Simulation summary

Task: estimate the r2SCAN meta-GGA result for triclinic Rh3La5 [P-1, triclinic].
Answer: dNN(La–Rh) 2.74 angstrom

Q: What does r2SCAN+rVV10 give for monoclinic Bi3Mg2Ca2 [C2/m, monoclinic]?
A: The dNN(Mg–Bi) is 2.89 angstrom and the dNN(Ca–Bi) is 3.22 angstrom.